Simulation summary

Within r2SCAN, AgBi2RuO6 [R3, No. 146] is found to have an effective mass of electrons of 2.60 mₑ. Within r2SCAN+rVV10 shifted to the HSE06 gap, CsNdHgSe3 [Cmcm, No. 63] (remark: 4f levels left out) is found to have a calculated absorption onset relative to the band gap of 0.11 eV, a photon energy at which the direct absorption coefficient reaches 10 μm⁻¹ of 3.16 eV, an α_direct at λ = 589 nm of 0.00 per μm and an ideal solar cell efficiency η (thickness L = 0.5 μm, direct absorption) of 14.8 %. Ba3Ti3H2O6 [Cmcm, No. 63] was studied in r2SCAN, where its net magnetic moment μ equals 0.00 μB/atom. Within r2SCAN, AgAuZn6 [R-3, No. 148] is found to have a ⟨q_Bader⟩(Ag) of -0.36 e, a ⟨q_Bader⟩(Au) of -0.84 e and a ⟨q_Bader⟩(Zn) of 0.20 e. Within r2SCAN, the (1 1 1) facet of ZrSi2-type LuGe2 is found to have a specific surface energy of 0.88 J m⁻². Within r2SCAN+U+rVV10, FeGa2Cl8 [C2/c, No. 15] is found to have an effective mass of electrons of 29.00 mₑ. Within r2SCAN+rVV10, NaNpSn2Cl8 [P-1] is found to have a formation enthalpy of -1.74 eV/atom. ScNi5 [F-43m, No. 216] was studied in r2SCAN, where its scandium electric field gradient (Vzz) equals 0.00 ×10²¹ V/m². Within r2SCAN + spin-orbit coupling, electrons as charge carriers in stannite Cu2HgSiTe4 [I-42m, No. 121] (remark: The undoped crystal's own electrons and holes change the coefficient by 10 μV/K or more up to 10¹⁸ per cm³ at 300 K, up to 10¹⁹ at 600 K and up to 10¹⁹ at 900 K, and the second set's often at heavier doping and lower temperature too. Those values hang on the gap, and on giving electrons and holes the same relaxation time. r2SCAN usually makes a gap too narrow. HSE06 gives these bands a gap of 0.65 eV) is found to have a peak relaxation-time-normalized power factor at 300 K of 3.9 ×10¹⁰ W/(m K² s), a peak relaxation-time-normalized power factor at 600 K of 12 ×10¹⁰ W/(m K² s) and a peak relaxation-time-normalized power factor at 900 K of 22 ×10¹⁰ W/(m K² s). Within r2SCAN+rVV10, C12H11NO2S2 [P-1] is found to have an effective mass of electrons of 3.60 mₑ. Within r2SCAN+rVV10, amorphous As13Te87 (remark: a learned potential made the glass; this method failed its lab check; its conductivities tend to be low) is found to have a κAF at 100 K of 0.136 W m⁻¹ K⁻¹, a κAF at 150 K of 0.141 W m⁻¹ K⁻¹, a κAF at 200 K of 0.142 W m⁻¹ K⁻¹, a κAF at 250 K of 0.143 W m⁻¹ K⁻¹, a κAF at 400 K of 0.144 W m⁻¹ K⁻¹ and a κAF at 500 K of 0.144 W m⁻¹ K⁻¹. Within r2SCAN, YbIn3 [Pm-3m, No. 221] is found to have a D(EF) with spin-orbit interaction of 0.54 per eV per atom. L21 Ni2TiGa was studied in r2SCAN, where its theoretical density equals 7.87 g/cc, its crystal binding energy relative to isolated atoms equals 4.76 eV/atom and its N(EF) equals 0.836 per eV per atom. Ga2Te5 [C2/m, No. 12] was studied in r2SCAN+rVV10, where its effective mass of electrons equals 0.42 mₑ. FrTlCl3 [R-3, No. 148] was studied in r2SCAN+rVV10, where its atomic volume equals 34.0 Å^3/atom. Pd4Al3Ga3 [Pm, No. 6] (ordered Pm structure with 61% unlike-atom pairs) was studied in PET-OMAD-S (machine-learned potential), where its modulus of rigidity (Hill average) equals 52.73 GPa, its VRH Young's modulus equals 138.7 GPa, its total energy with respect to the P2/c-ordered phase equals 4.435 meV per atom, its Hill-averaged Poisson ratio equals 0.315, its longitudinal acoustic velocity (polycrystalline average) equals 5.108 km s⁻¹ and its polycrystalline shear wave velocity equals 2.653 km s⁻¹. Pd4GeSi [Pnma, No. 62] was studied in r2SCAN, where its electronic DOS at the Fermi energy equals 0.21 per eV per atom. MgS/Ge0.9375Si0.0625, coherently strained to (110)-oriented GaAs was studied in HSE06 + spin-orbit coupling (remark: this method failed a lab check: barrier for electrons), where its conduction band offset (Ge0.9375Si0.0625 relative to MgS) equals -0.538 eV. Within r2SCAN+rVV10, C16H36Ag2N8O8 [P-1, No. 2] is found to have a silver electric field gradient (Vzz) of 7.39 ×10²¹ V/m² and a (Vxx − Vyy)/Vzz at the Ag site of 0.73. LiBi3O4Br2 [Amm2, No. 38] was studied in HSE06, where its calculated VBM–CBM gap equals 3.34 eV. Within HSE06+D3, AlAs is found to have a calculated VBM–CBM gap of 2.04 eV. As measured, AlAs (F-43m) has a band gap of 2.15 eV (zincblende, 298 K). Within r2SCAN+rVV10, Ba2SrGa2As4 [C2/m, No. 12] (temp. 300 K) is found to have a lattice thermal conductivity along the a axis within a single 100 nm grain of 1.1 W m⁻¹ K⁻¹, a b-axis lattice thermal conductivity of a single 100 nm grain of 2.2 W m⁻¹ K⁻¹ and a c-axis lattice thermal conductivity of a single 100 nm grain of 0.91 W m⁻¹ K⁻¹. The V_{In} defect in Cu2ZnIn2S5 [Cm, No. 8] (2a position with (x, y, z) = (0.8, 0, 0.82)) was studied in r2SCAN with HSE06 band edges (remark: further charges may be stable), where its zero-phonon line (ZPL) for electron capture at q = -2 equals 0.36 eV, its reorganisation energy λ for electron capture by a centre of charge -2 equals 0.20 eV, its ⟨ħω⟩ (e⁻ capture, initial q = -2) equals 25 meV, its S (Huang–Rhys, lower bound) for e⁻ capture at q = -2 equals 7.9 and its classical electron capture barrier for charge state -2 equals 0.03 eV. Fr3NpF7 [Cm, No. 8] was studied in HSE06, where its calculated smallest valence-to-conduction band separation at the same k-point equals 4.26 eV.